Computed values

According to r²SCAN, monoclinic TlCs₃Ge₂O₇ (C2/c) has a field gradient Vzz (Tl) of 7.55 ×10²¹ V/m², a field gradient's asymmetry (Tl) of 0.35, a field gradient Vzz (Ge) of -9.74 ×10²¹ V/m², a field gradient's asymmetry (Ge) of 0.54, a quadrupole coupling size (Ge) of 46.1 MHz and a highest NQR line (Ge) of 7.51 MHz.

According to r²SCAN+U, Ba2LaCu2CoO7 (Pmmm) has a field gradient Vzz (Co) of -12.1 ×10²¹ V/m², a field gradient's asymmetry (Co) of 0.52, a quadrupole coupling size (Co) of 123 MHz and a highest NQR line (Co) of 25.7 MHz.

At the r²SCAN level, tetragonal SnNi₂Ti₂Sb (I-42d) shows a field gradient Vzz (Ti) of 0.74 ×10²¹ V/m², a field gradient's asymmetry (Ti) of 0.95, a quadrupole coupling size (Ti) of 4.39 MHz, a highest NQR line (Ti) of 0.850 MHz, a field gradient Vzz (Ni) of 0.91 ×10²¹ V/m² and a field gradient's asymmetry (Ni) of 0.91.

According to r²SCAN, orthorhombic Rh₅NiHf₂ (Pbam) has a field gradient Vzz (Hf) of 0.85 ×10²¹ V/m², a field gradient's asymmetry (Hf) of 0.21, a quadrupole coupling size (Hf) of 69.0 MHz and a highest NQR line (Hf) of 14.7 MHz.